r2SCAN shifted to the HSE06 gap + SOC run on SrBi2HfO6 (space group R3) finished: direct absorption onset at α = 1 μm⁻¹ = 3.54 eV, theoretical offset of the absorption onset above the band gap = 0.03 eV, direct absorption onset at α = 10 μm⁻¹ = 3.63 eV, linear absorption coefficient (direct transitions, 589 nm) = 0.00 per μm, η_max of an ideal 0.5 μm thick solar cell (direct transitions only) = 1.1 %
r2SCAN+rVV10 shifted to the HSE06 gap run on Cs3Ca2I2Cl5 (space group I4/mmm) finished: direct absorption onset at α = 1 μm⁻¹ = 5.75 eV, theoretical offset of the absorption onset above the band gap = 0.14 eV, direct absorption onset at α = 10 μm⁻¹ = 6.12 eV, linear absorption coefficient (direct transitions, 589 nm) = 0.00 per μm, η_max of an ideal 0.5 μm thick solar cell (direct transitions only) = 0.0 %
r2SCAN shifted to the HSE06 gap run on Rb2NpF6 (space group P-31m) finished: direct absorption onset at α = 1 μm⁻¹ = 7.96 eV, theoretical offset of the absorption onset above the band gap = 3.75 eV, direct absorption onset at α = 10 μm⁻¹ = 8.06 eV, linear absorption coefficient (direct transitions, 589 nm) = 0.00 per μm, η_max of an ideal 0.5 μm thick solar cell (direct transitions only) = 0.0 %
r2SCAN+rVV10 shifted to the HSE06 gap run on Cs4Ac3BiS8 (space group R-3m) finished: direct absorption onset at α = 1 μm⁻¹ = 3.70 eV, theoretical offset of the absorption onset above the band gap = 0.35 eV, direct absorption onset at α = 10 μm⁻¹ = 3.88 eV, linear absorption coefficient (direct transitions, 589 nm) = 0.00 per μm, η_max of an ideal 0.5 μm thick solar cell (direct transitions only) = 0.5 %
r2SCAN shifted to the HSE06 gap run on Ba3SrSb2O9 (space group P-3m1) finished: direct absorption onset at α = 1 μm⁻¹ = 3.46 eV, theoretical offset of the absorption onset above the band gap = 0.72 eV, direct absorption onset at α = 10 μm⁻¹ = 4.63 eV, linear absorption coefficient (direct transitions, 589 nm) = 0.00 per μm, η_max of an ideal 0.5 μm thick solar cell (direct transitions only) = 1.3 %
r2SCAN+rVV10 shifted to the HSE06 gap run on ThI3Cl (space group C2/m) finished: direct absorption onset at α = 1 μm⁻¹ = 3.64 eV, theoretical offset of the absorption onset above the band gap = 0.23 eV, direct absorption onset at α = 10 μm⁻¹ = 3.87 eV, linear absorption coefficient (direct transitions, 589 nm) = 0.00 per μm, η_max of an ideal 0.5 μm thick solar cell (direct transitions only) = 0.8 %
r2SCAN+rVV10 shifted to the HSE06 gap run on CsK4Cl5 (space group Immm) finished: direct absorption onset at α = 1 μm⁻¹ = 6.43 eV, theoretical offset of the absorption onset above the band gap = 0.13 eV, direct absorption onset at α = 10 μm⁻¹ = 7.20 eV, linear absorption coefficient (direct transitions, 589 nm) = 0.00 per μm, η_max of an ideal 0.5 μm thick solar cell (direct transitions only) = 0.0 %
r2SCAN shifted to the HSE06 gap run on Sr3GeO5 (space group I4/mcm) finished: direct absorption onset at α = 1 μm⁻¹ = 4.68 eV, theoretical offset of the absorption onset above the band gap = 0.27 eV, direct absorption onset at α = 10 μm⁻¹ = 6.51 eV, linear absorption coefficient (direct transitions, 589 nm) = 0.00 per μm, η_max of an ideal 0.5 μm thick solar cell (direct transitions only) = 0.0 %
r2SCAN shifted to the HSE06 gap + SOC run on Tl2AgCaBr5 (space group Cmc21) finished: direct absorption onset at α = 1 μm⁻¹ = 3.58 eV, theoretical offset of the absorption onset above the band gap = 0.33 eV, direct absorption onset at α = 10 μm⁻¹ = 3.99 eV, linear absorption coefficient (direct transitions, 589 nm) = 0.00 per μm, η_max of an ideal 0.5 μm thick solar cell (direct transitions only) = 0.9 %
r2SCAN shifted to the HSE06 gap run on CsK2ZnH5 (space group I4/mcm) finished: direct absorption onset at α = 1 μm⁻¹ = 4.07 eV, theoretical offset of the absorption onset above the band gap = 0.11 eV, direct absorption onset at α = 10 μm⁻¹ = 5.16 eV, linear absorption coefficient (direct transitions, 589 nm) = 0.00 per μm, η_max of an ideal 0.5 μm thick solar cell (direct transitions only) = 0.0 %
r2SCAN+rVV10 shifted to the HSE06 gap run on SbAsO4 (space group P21/m) finished: direct absorption onset at α = 1 μm⁻¹ = 4.91 eV, theoretical offset of the absorption onset above the band gap = 0.21 eV, direct absorption onset at α = 10 μm⁻¹ = 5.00 eV, linear absorption coefficient (direct transitions, 589 nm) = 0.00 per μm, η_max of an ideal 0.5 μm thick solar cell (direct transitions only) = 0.0 %
r2SCAN+rVV10 shifted to the HSE06 gap run on C10H20O6 (space group P21) finished: direct absorption onset at α = 1 μm⁻¹ = 7.47 eV, theoretical offset of the absorption onset above the band gap = 0.29 eV, direct absorption onset at α = 10 μm⁻¹ = 8.63 eV, linear absorption coefficient (direct transitions, 589 nm) = 0.00 per μm, η_max of an ideal 0.5 μm thick solar cell (direct transitions only) = 0.0 %